DFT results

Formula  Space group  System  Method  Result
orthorhombic Cu2O3 (copper oxide)  #43  -  DFT-r2SCAN  elastic constant (C11) 270 GPa; elastic constant (C12) 81.5 GPa; elastic constant (C13) 80.2 GPa; elastic constant (C22) 278 GPa; elastic constant (C23) 126 GPa; elastic constant (C33) 106 GPa
trigonal Mg2Hg2Se3Te  #156  (0001) in-plane biaxial strain of +2%, no out-of-plane cell relaxation  DFT-HSE06  calculated band gap 0.8 eV